* bismuth indium oxide (BiInO4) (Cmmm): r2SCAN+rVV10 magnetic moment 0.00 μB per formula unit
* Heusler FeCo2In (Fm-3m): RPBE total spin moment 5.16 μB/formula unit
* magnesium aluminum boride (MgAl2B28) (P1): hybrid DFT (HSE06) magnetic moment per formula unit 0.00 μB
* vanadium tungsten oxide (VW4O12) (Fmm2): r2SCAN+U (remark: the magnetic order is undecided) total spin moment per formula unit 0.00 μB
* titanium cobalt germanide (TiCoGe) (P-62m): DFT (PBE) magnetic moment per formula unit 0.31 μB
* intermetallic Nb3W5 (Im-3m): DFT (r2SCAN) net moment 0.00 μB/formula unit
* Er4Y3Ir2Po2 (Imm2): DFT (r2SCAN) (remark: 4f moments left out) net magnetic moment 0.00 μB/formula unit
* magnesium tungsten nitride (Mg3WN4) (I-42m): DFT (r2SCAN) total spin moment per formula unit 0.00 μB
* scheelite-type gadolinium orthovanadate: DFT (r2SCAN) total magnetic moment per formula unit 0.00 μB
* CaIrB (Cmce): DFT (r2SCAN) total spin moment 0.00 μB/formula unit
* strontium palladium phosphide (SrPdP) (P-6m2): DFT (r2SCAN) net magnetic moment 0.00 μB per formula unit
* barium iron oxide (Ba3Fe2O7) (Ccce): r2SCAN+U total magnetic moment 8.00 μB per formula unit
* cesium nickel arsenide (Cs2NiAs2) (Cmcm): DFT (r2SCAN) total magnetic moment 0.00 μB per formula unit
* α-bismuth sesquioxide (P2_1/c): r2SCAN+U total spin moment 0.00 μB per formula unit
* titanium cobalt antimonide (Ti5CoSb2) (I4/mcm): DFT (PBE) magnetic moment 0.00 μB per formula unit
* Cu2VI5 (Pm): DFT (r2SCAN) (remark: the magnetic order is undecided) magnetic moment 2.50 μB per formula unit
* CaRh2PdB2 (Cmmm): DFT (r2SCAN) total magnetic moment 0.00 μB/formula unit
* LiLaPtPb (F-43m): DFT (PBE) total spin moment per formula unit 0.00 μB
* magnesium zirconium nitride (Mg2Zr2N) (P-3m1): DFT (r2SCAN) net magnetic moment 0.00 μB/formula unit
* magnesium rhodium fluoride (MgRhF6) (R-3): hybrid DFT (HSE06) magnetic moment per formula unit 1.00 μB
* Ba2SnPbOs2O12 (C2): DFT (LDA) total spin moment 0.35 μB/formula unit
* Mg6Cu2In (Immm): DFT (r2SCAN) total spin moment 0.00 μB/formula unit
* ErBO3 (C2/c): r2SCAN+rVV10 (remark: 4f moments left out) magnetic moment per formula unit 0.00 μB
* cesium platinum germanide (CsPt4Ge4) (I4/m): DFT (r2SCAN) total spin moment 0.00 μB/formula unit
* barium rhodium niobium oxide (Ba3RhNb4O15) (P4/mbm): DFT (r2SCAN) (remark: the magnetic order is undecided) magnetic moment per formula unit 1.00 μB
* potassium sodium indium bromide (K2NaInBr6) (P2_1/c): DFT (r2SCAN) magnetic moment 0.00 μB per formula unit
* LaNiO3 (R-3c): DFT (r2SCAN) magnetic moment 1.0 μB/formula unit
* intermetallic Mg5CuHg3 (P-31m): DFT (r2SCAN) net magnetic moment 0.00 μB per formula unit
* ThCoAsN (P4/nmm): DFT (r2SCAN) (remark: the magnetic order is undecided) magnetic moment per formula unit 0.62 μB
* nickel thorium oxide (NiThO) (P4/mmm): DFT (r2SCAN) net moment 0.00 μB/formula unit
* Y2IrO5 (P-1): DFT (r2SCAN) magnetic moment 0.00 μB/formula unit
* Li24Mn3GeCl32 (I4/mmm): r2SCAN+U (remark: the magnetic order is undecided) M_tot 5.00 μB per formula unit